First-principles data

- Rb₂CuCo₃F₁₂ [P-1]: r2SCAN+U EFG Vzz (Rb) -0.99 ×10²¹ V/m², EFG asymmetry parameter η at the Rb site 0.22, magnitude of the Rb quadrupole coupling constant 3.19 MHz, Rb NQR frequency ν_NQR (highest line) 1.61 MHz, EFG Vzz (Cu) -18.5 ×10²¹ V/m², EFG asymmetry parameter η at the Cu site 0.38
- Sr₆RhAu₂ [P2₁/c]: r2SCAN E_f -0.46 eV/atom
- LaNiCuAl₅ [Imm2]: r2SCAN EFG Vzz (La) 11.6 ×10²¹ V/m², EFG asymmetry parameter η at the La site 0.07, magnitude of the La quadrupole coupling constant 57.9 MHz, La NQR frequency ν_NQR (highest line) 12.4 MHz, EFG Vzz (Ni) 1.98 ×10²¹ V/m², EFG asymmetry parameter η at the Ni site 0.76
- ZnHf(SO₄)₃ [R3c]: HSE06 theoretical minimum direct band gap 6.71 eV, theoretical electronic band gap Eg with SOC included 6.64 eV, theoretical smallest direct gap including spin–orbit coupling (SOC) 6.64 eV
- PbTaF₇ [P2₁/m], free carriers (electrons): HSE06 with spin–orbit coupling thermopower at room temperature for a doping level of 1e+18 cm⁻³ -609 uV/K, thermopower at room temperature for a doping level of 1e+19 cm⁻³ -411 uV/K, thermopower at room temperature for a doping level of 1e+20 cm⁻³ -221 uV/K, thermopower at room temperature for a doping level of 1e+21 cm⁻³ -73 uV/K
- La₃Mg₂Au₃Sn [Amm2], (010) face, top layer half a plane of Mg, then LaAuSn: r2SCAN work function 3.41 eV
- Na3LaMn3O3(AsO4)3 [P63/m]: r2SCAN with spin–orbit coupling magnetocrystalline anisotropy energy per unit volume -0.18 MJ/m³, magnetic anisotropy energy (MAE) -0.12 meV per magnetic atom, net spin magnetization 0.42 T
- NaBi₂TaO₆ [R3], (10-10)-plane biaxial strain: -3%: r2SCAN+D3(BJ)-ATM theoretical energy gap 3.35 eV
- Ce₂Ni₃Os [R-3m]: r2SCAN EFG Vzz (Ni) -2.99 ×10²¹ V/m², EFG asymmetry parameter η at the Ni site 0.88, magnitude of the Ni quadrupole coupling constant 11.7 MHz, Ni NQR frequency ν_NQR (highest line) 6.57 MHz
- BiCrTiO₆ [P4₂nm]: HSE06 theoretical energy gap 2.00 eV
- Ca(SH)₂ [P-3m1]: r2SCAN V/N 19.7 Å^3/atom
- SrMg₂₃O₂₄ [Cmmm]: HSE06 V/N 9.6 Å^3/atom
- Rb2HOCl [P21/m]: PBEsol (remark: doubtful) hole conductivity effective mass (directional harmonic mean) 7.714 mₑ
- Y₄N₃ [R-3m], pressure: 4 GPa: r2SCAN cell length a 3.455 Å, unit-cell edge length c 34.12 Å, ρ 5.617 g/cm3, mean nearest-neighbour (NN) spacing 2.366 Å
- La2Cu3AgAs4 [P-4m2]: r2SCAN ε1 at 633 nm 7.5, imaginary part of the dielectric function at 633 nm 22
- CsTl₂ZnBr₅ [I4/mcm]: HSE06 theoretical minimum direct band gap 4.01 eV, theoretical electronic band gap Eg with SOC included 3.68 eV, theoretical smallest direct gap including spin–orbit coupling (SOC) 3.68 eV